Computed values

Zr3GeO8 (P-43m, No. 215) by r2SCAN meta-GGA => bulk modulus 237 GPa
Sc3NiC4 (scandium nickel carbide) (Immm, No. 71) by r2SCAN meta-GGA => percent change of axes for 1 percent of volume (a) 0.37, percent change of axes for 1 percent of volume (b) 0.29, percent change of axes for 1 percent of volume (c) 0.34
Sc3MgNi4 intermetallic (R-3m, No. 166) by r2SCAN meta-GGA => permittivity at 633 nm (ε1) -2.9, permittivity at 633 nm (ε2) 7.9
Rb2SiSe4 (C2/m, No. 12) by r²SCAN+rVV10 => field gradient Vzz (Si) -3.21 ×10²¹ V/m², field gradient's asymmetry (Si) 0.25